Calculated properties

## F6 Mn2 Sn1 (space group P-31m)
PET-OMat-S (machine-learned potential) results
cell volume V: 141.2 Å³
number of formula units Z: 1
volume per atom: 15.69 Å³

## SrZnOsO5 (space group C2/c)
r2SCAN results
cell volume V: 424.0 Å³
number of formula units Z: 4

## In2B2As3Bi (space group Fmm2)
PET-OMat-S (machine-learned potential) results
cell volume V (Z = 4): 729.1 Å³

## Nb8 Re1 (space group I4/mmm)
HSE12s results
cell volume V (18 atoms): 312.3 Å³
volume per atom: 17.35 Å³

## β-LiAl (space group Fd-3m)
PW91 results
cell volume V (16 atoms): 258.1 Å³
volume per atom: 16.13 Å³

## Ba2YInAg2S2Se4 (space group C2/m)
PBEsol results
cell volume V: 590.0 Å³
number of formula units Z: 2

## Cs5AgSe3 (space group P-62m)
PET-OMat-S (machine-learned potential) results
cell volume V: 432.9 Å³
number of formula units Z: 1

## Al1 Ge1 Ni3 (space group P-1)
r2SCAN results
cell volume V: 116.7 Å³
number of atoms in the cell: 10

## Y2ScGaN4 (space group R3m)
PET-OMat-S+D3(BJ) (machine-learned potential) results
cell volume V (hexagonal axes): 296.3 Å³
number of formula units Z: 3

## Ce1 O6 Zr2 (space group Pmmn)
r2SCAN+rVV10 results
cell volume V: 213.3 Å³
number of atoms in the cell: 18

## Al1 Cu1 Zr4 (space group I422)
r2SCAN results
cell volume V: 239.2 Å³
number of formula units Z: 2

## Ag3 Pd1 Sn2 Zr2 (space group Pn-3m)
mBEEF results
cell volume V (16 atoms): 301.4 Å³
volume per atom: 18.84 Å³

## L10 FePt (space group P4/mmm)
HSE06 results
cell volume V: 28.34 Å³
number of atoms in the cell: 2

## Au1 C1 Hf2 (space group R3m)
PBEsol results
cell volume V (hexagonal axes, Z = 3): 191.9 Å³
volume per atom: 15.99 Å³

## C1 N1 Si2 Ti4 (space group P-3m1)
r2SCAN results
cell volume V: 100.4 Å³
number of formula units Z: 1
volume per atom: 12.55 Å³

## matlockite-type BaFI (space group P4/nmm)
PET-MAD-S 1.6 (machine-learned potential) results
cell volume V: 175.5 Å³
number of formula units Z: 2

## As2 Cd1 Mg2 (space group I4_1/acd)
r2SCAN results
cell volume V: 3899 Å³
number of formula units Z: 32

## ordered Si0.5Sn0.5 (space group Cm)
PBEsol results
cell volume V: 534.7 Å³
number of atoms in the cell: 20
volume per atom: 26.74 Å³

## GaAlNP (space group R3m)
r2SCAN results
cell volume V (hexagonal axes, 12 atoms): 186.1 Å³
volume per atom: 15.51 Å³

## AuVS2 (space group R-3m)
SevenNet-l3i5 (machine-learned potential) results
cell volume V (hexagonal axes, Z = 3): 211.0 Å³

## Na3InO3 (space group Pnma)
r2SCAN results
cell volume V (28 atoms): 384.4 Å³
volume per atom: 13.73 Å³

## Fe1 Pd1 Pt4 (space group P4/mmm)
r2SCAN results
remark: doubtful
cell volume V (Z = 1): 88.67 Å³

## Nb2 Ta1 Te6 (space group C2/m)
r2SCAN+rVV10 results
cell volume V: 479.2 Å³
number of formula units Z: 2

## I1 O6 Pt1 Rb1 (space group P312)
WC results
cell volume V: 151.5 Å³
number of formula units Z: 1

## Ge1 O1 Ti2 (space group R-3m)
PBEsol results
cell volume V (hexagonal axes): 149.6 Å³
number of atoms in the cell: 12

## Bi2Sb2Se3TeS2 (space group Pm)
MACE-MPA-0+D3(BJ) (machine-learned potential) results
cell volume V: 276.2 Å³
number of formula units Z: 1

## YCdPb (space group F-43m)
LDA results
cell volume V (12 atoms): 319.3 Å³

## As2 Mn1 Zn2 (space group Pmmn)
r2SCAN+rVV10 results
cell volume V (Z = 2): 198.2 Å³

## Cu1 K4 O2 Rb1 Se1 (space group P4/mmm)
PBEsol results
cell volume V (9 atoms): 246.4 Å³

## ordered SrCd0.5Zn0.5OSe (space group P3m1)
SCAN+rVV10 results
cell volume V: 173.2 Å³
number of atoms in the cell: 8

## ZrTa2NbB4 (space group Pmm2)
PBEsol results
cell volume V (Z = 1): 92.91 Å³
volume per atom: 11.61 Å³

## Be4 C3 Re2 (space group P6_3/mmc)
r2SCAN results
cell volume V (Z = 2): 148.9 Å³